Simulation summary

Ir(111)/N-terminated Ta2N(11−21) interface; r²SCAN+rVV10 (remark: this method failed its lab check); W_sep 3.32 J m-2; min(W_sep, 2γ_metal) 3.32 J m-2; contact angle (CA) 82 °
α-GaF3(10-14)/cubic KBr(100) junction; r²SCAN+rVV10; W_sep 0.435 J m-2; shortest nearest-neighbor distance across the interface 2.51 Å; interface dipole 2.41 eV
Pt(001)/NaF(001) interface; r²SCAN+rVV10 (remark: this method failed a lab check: a work of adhesion's change between two substrates); W_sep 0.450 J m-2; min(W_sep, 2γ_metal) 0.452 J m-2; contact angle (CA) 145 °
cubic MgAl2O4(111)/layered perovskite Ca3Ti2O7(110) junction; r²SCAN+rVV10; W_sep 2.57 J m-2; shortest nearest-neighbor distance across the interface 1.89 Å; interface dipole 0.0855 eV
cubic Y2O3(110)/rhombohedral NaLuS2(10-11) junction; r²SCAN+rVV10; W_sep 1.04 J m-2; shortest nearest-neighbor distance across the interface 2.10 Å; interface dipole -1.58 eV
Ti(0001)/LaScO3(100) interface; r²SCAN+rVV10 (remark: this method failed a lab check: a work of adhesion's change between two substrates); W_sep 2.28 J m-2; min(W_sep, 2γ_metal) 2.28 J m-2; contact angle (CA) 93 °
orthorhombic AlInN2(100) [wurtzite (11-20)]/cubic CsAu(110) junction; r²SCAN+rVV10; W_sep 0.740 J m-2; shortest nearest-neighbor distance across the interface 2.80 Å; interface dipole 1.36 eV
cubic RuAl(100)/monoclinic AlGa3N4(010) [wurtzite (11-20)] junction; r²SCAN+rVV10 (remark: this method failed a lab check: work of separation); W_sep 3.28 J m-2
face-centered cubic Rh(100)/monoclinic TaSb2(20-1) junction, lattice match 3; r²SCAN+rVV10; W_sep 3.42 J m-2; shortest nearest-neighbor distance across the interface 2.42 Å; contact potential difference 0.344 eV
fcc Ni(111)/cubic NiAl(111) junction, lattice match 3; r²SCAN+rVV10; W_sep 3.85 J m-2; shortest nearest-neighbor distance across the interface 2.34 Å; contact potential difference 0.768 eV
Al(001) on ZrC(001) (rock salt structure); r²SCAN+rVV10 (remark: this method failed its lab check); W_sep 2.21 J m-2; min(W_sep, 2γ_metal) 2.21 J m-2; contact angle (CA) 32 °
3C-Ag(100)/orthorhombic FeP2(101) junction; r²SCAN+rVV10 (remark: this method failed a lab check: work of separation); W_sep 2.27 J m-2
hexagonal Cd(0001)/ferroelectric orthorhombic HfO2(100) junction; r²SCAN+rVV10 (remark: this method failed a lab check: work of separation); W_sep 0.51 J m-2
Sn(100)/Y2Si2O7(111) interface; r²SCAN+rVV10 (remark: this method failed a lab check: a work of adhesion's change between two substrates); W_sep 0.50 J m-2; min(W_sep, 2γ_metal) 0.50 J m-2; contact angle (CA) 100 °
TiAl(101) on HfO2(−111) (baddeleyite structure); r²SCAN+rVV10 (remark: this method failed a lab check: a work of adhesion's change between two substrates); W_sep 1.54 J m-2; min(W_sep, 2γ_metal) 1.54 J m-2; contact angle (CA) 104 °
Fm-3m Au(100) on Pnnm PtO2(110); r²SCAN+rVV10 (remark: this method failed a lab check: work of separation); W_sep 1.79 J m-2